Calculated properties

Q: What does r²SCAN+SOC give for GeHf2 [I4/mcm] (uniaxial strain ∥ [100]: +4.5%) (remark: doubtful)?
A: The electronic density of states near the Fermi level (within about 0.2 eV) is 0.309 states/eV per atom.

Task: estimate the HSE06 hybrid DFT result for AgZn5 [P4/mmm].
Answer: electronic density of states near the Fermi level (within about 0.2 eV) 0.231 states/eV per atom

Q: What does LDA+SOC give for La2PSe [P4/mmm]?
A: The electronic density of states near the Fermi level (within about 0.2 eV) is 0.376 states/eV per atom and the Fermi-surface average of vF is 6.727 10⁵ m/s.

Q: What does DFT (PBEsol) give for AlNiTaW [F-43m]?
A: The electronic density of states near the Fermi level (within about 0.2 eV) is 0.714 states/eV per atom, the Fermi-surface average of vF is 2.044 10⁵ m/s, the Voigt–Reuss–Hill shear modulus is 60.00 GPa, the E_Hill is 163.9 GPa, the C11 is 268.2 GPa and the C12 is 171.1 GPa.

Task: estimate the PBEsol+SOC result for Fe6Co2PtNi [P4mm].
Answer: electronic density of states near the Fermi level (within about 0.2 eV) 0.838 states/eV per atom, largest local magnetic moment (spin contribution) 2.851 μB and largest orbital moment magnitude on any atom 0.071 μB

Q: What does WC give for AlCoIrTi [F-43m] (at 8 GPa) (remark: doubtful: the average over energy may be far from the value at the Fermi level itself, and can even change the other way)?
A: The electronic density of states near the Fermi level (within about 0.2 eV) is 0.391 states/eV per atom and the spin polarization near EF is 67.48 %.

Q: What does r2SCAN meta-GGA give for AuCa2Mg3 [R-3m] (remark: doubtful)?
A: The electronic density of states near the Fermi level (within about 0.2 eV) is 0.616 states/eV per atom.

Q: What does EV93 give for Mn2NiMoO6 [R3] (remark: doubtful)?
A: The electronic density of states near the Fermi level (within about 0.2 eV) is 0.532 states/eV per atom, the spin polarization near EF is -29.47 % and the largest local magnetic moment (spin contribution) is 3.759 μB.